DFT results

compound & symmetry & method & remark & result \\
\hline
Cs4Hf10Zr4C7O14 & R3, no. 146 & r²SCAN & - & magnetic moment 0.00 μB per formula unit \\
BaY2Si3O10 & P21/m, no. 11 & r²SCAN & - & magnetic moment per formula unit 0.00 μB \\
Bi4SnS7 & P-3m1 & HSE06+D3 & - & net moment 0.00 μB per formula unit \\
K2InNbO5 & Ima2, no. 46 & r²SCAN & - & net moment 0.00 μB per formula unit \\
Ho3AsSeS & C2/m, no. 12 & r2SCAN+rVV10 & 4f moments left out & magnetic moment 0.00 μB per formula unit \\
Co3NiAl4 & P3m1, no. 156 & r2SCAN+rVV10 & another spin order may be lower & magnetic moment 5.16 μB per formula unit \\
double perovskite Sr2CaWO6 & P21/c, no. 14 & r2SCAN+rVV10 & - & total spin moment 0.00 μB per formula unit \\
inverse Heusler Fe2CoGa & - & MS-PBEl & - & net magnetic moment 5.82 μB per formula unit \\
NaZn3GaTeSe4 & P212121, no. 19 & r2SCAN+rVV10 & - & total spin moment 0.00 μB per formula unit \\
BaZn7O8 & P3m1, no. 156 & HSE & - & total magnetic moment 0.00 μB/formula unit \\
Pr2Fe2O3Se2 & I4/mmm & SOGGA & other calculations of this phase find no net moment & total spin moment 10.63 μB/formula unit \\
KMo6O12 & I4/m, no. 87 & HSE & the magnetic order is undecided & magnetic moment per formula unit 1.00 μB \\
Lu2CuO4 & Cmce, no. 64 & r²SCAN & - & net magnetic moment 0.00 μB per formula unit \\
Sr3As4 & Fdd2 & r2SCAN+rVV10 & - & total magnetic moment 0.00 μB per formula unit \\
CrB-type LaGa & - & r²SCAN & - & magnetic moment 0.09 μB per formula unit \\
KNaMn2O4 & Pm & r2SCAN+U+rVV10 & - & magnetic moment per formula unit 0.00 μB \\